Calculations on RuY2LuGdBr5 (#1) with r²SCAN+U yield a mass density of 5.67 g/cm^3 and a ΔE vs. competing phases of 23 meV per atom.

Calculations on CoMo3 (#223) with DFT (PBEsol) yield a mass density of 10.20 g/cm^3, a mean NN distance of 2.488 angstrom, a unit-cell parameter a of 4.833 angstrom and an average Co-site bond length (12 nearest neighbors) of 2.702 angstrom.

With DFT (r2SCAN), we obtain for Cd2SrP2 (#164) a mass density of 5.18 g/cm^3, a ΔE vs. competing phases of -92 meV per atom and a cohesive energy Ec of 2.89 eV atom⁻¹.

With DFT (r2SCAN), we obtain for AgAlSe2 (P3m1) a mass density of 5.678 g/cm^3, a mean NN distance of 2.550 angstrom, a unit-cell parameter a of 3.723 angstrom, a c-axis length of 7.135 angstrom and an average Se-site bond length (first coordination sphere) of 2.633 angstrom. Experiment gives AgAlSe2 (chalcopyrite, I-42d) a density of 5.07 g/cm³ (X-ray).

With DFT (r2SCAN), we obtain for a-Ta62Si38 (remark: a learned potential made the glass) a ρ of 12.5 g/cm^3.

Calculations on CoMn2Po3 (#193) with DFT (r2SCAN) yield a mass density of 8.89 g/cm^3, a ΔE vs. competing phases of 147 meV per atom, a cohesive energy Ec of 3.02 eV atom⁻¹ and a DOS(EF) of 0.40 per eV per atom.

With r²SCAN+rVV10, we obtain for Ti3Te4 (P63/m) a mass density of 5.85 g/cm^3.

With r²SCAN+rVV10, we obtain for melt-quenched amorphous 46La2O3–54TiO2 (mol%) (remark: a learned potential made the glass) a ρ of 5.53 g/cm^3.

With r²SCAN+rVV10, we obtain for SrBi2O6 (P-31m) a mass density of 7.03 g/cm^3, a ΔE vs. competing phases of 34 meV per atom and a cohesive energy Ec of 4.23 eV atom⁻¹.

Calculations on CaSbS3 (#148) with r²SCAN+D3(BJ) yield a mass density of 3.248 g/cm^3, a mean NN distance of 2.449 angstrom, a unit-cell parameter a of 6.754 angstrom, a c-axis length of 20.03 angstrom and an average Sb-site bond length (4 nearest neighbors) of 2.444 angstrom.

With DFT (r2SCAN), we obtain for GaGe3N5 (#12) a mass density of 5.10 g/cm^3, a ΔE vs. competing phases of 68 meV per atom and a cohesive energy Ec of 4.47 eV atom⁻¹.

Calculations on melt-quenched amorphous Ge35S65 with a learned potential yield a ρ of 2.664 g/cm^3, a number of atoms per unit volume of 34.685 atoms/nm³ and an average number of nearest neighbors per atom of 2.686.

With DFT (r2SCAN), we obtain for Mg4ZnSe5 (R3m) a mass density of 3.63 g/cm^3, a ΔE vs. competing phases of 13 meV per atom and a cohesive energy Ec of 3.43 eV atom⁻¹.

Calculations on InGaAl2BP5 (Cm) with hybrid DFT (HSE06) yield a mass density of 3.478 g/cm^3, a mean NN distance of 2.231 angstrom, a unit-cell parameter a of 19.84 angstrom, a lattice constant b of 3.759 angstrom, a c-axis length of 5.371 angstrom and a conventional unit cell angle β of 105.5 °.

With DFT (r2SCAN), we obtain for CrBa2S4 (#62) a mass density of 4.04 g/cm^3, a ΔE vs. competing phases of 30 meV per atom and a cohesive energy Ec of 4.52 eV atom⁻¹.

Calculations on β-zirconium monosilicide (#63) with DFT (r2SCAN) yield a mass density of 5.62 g/cm^3, a ΔE vs. competing phases of -103 meV per atom, a cohesive energy Ec of 6.16 eV atom⁻¹ and a DOS(EF) of 0.24 per eV per atom. In experiments on ZrSi (B27 orthorhombic, Pnma), the density is 5.56 g/cm³.

With DFT (r2SCAN), we obtain for Ti12Rh8Au5 (I4/mmm) a mass density of 10.14 g/cm^3, a cohesive energy Ec of 5.33 eV atom⁻¹ and a DOS(EF) of 0.73 per eV per atom.

With DFT (r2SCAN), we obtain for GaBiTeO6 (#163) a mass density of 7.21 g/cm^3, a ΔE vs. competing phases of -19 meV per atom and a cohesive energy Ec of 4.20 eV atom⁻¹.

With DFT (r2SCAN), we obtain for OsTiSi (#46) a mass density of 10.4 g/cm^3.

Calculations on Ru2CuO6 (#136) with DFT (r2SCAN) yield a mass density of 6.43 g/cm^3.

Calculations on Cr5S4 (I4/m) with DFT (r2SCAN) (remark: not the ground state; doubtful) yield a mass density of 4.040 g/cm^3, a mean NN distance of 2.445 angstrom, a unit-cell parameter a of 9.390 angstrom, a c-axis length of 3.619 angstrom and an average Cr-site bond length (first coordination sphere) of 2.628 angstrom.

Calculations on HfZr5Sn2Ge (Amm2) with DFT (r2SCAN) yield a mass density of 7.958 g/cm^3, a mean NN distance of 2.865 angstrom, a unit-cell parameter a of 3.859 angstrom, a lattice constant b of 13.32 angstrom, a c-axis length of 7.673 angstrom and an average distance d_avg from Hf to the 11 nearest atoms of 3.119 angstrom.

With r²SCAN+D4, we obtain for ordered Ge0.5Si0.5As (#160) a mass density of 4.42 g/cm^3 and a ΔE vs. competing phases of 31 meV per atom.

Calculations on IrHfRb2O6 (#225) with DFT (r2SCAN) yield a mass density of 8.02 g/cm^3, a ΔE vs. competing phases of 27 meV per atom and a cohesive energy Ec of 5.20 eV atom⁻¹.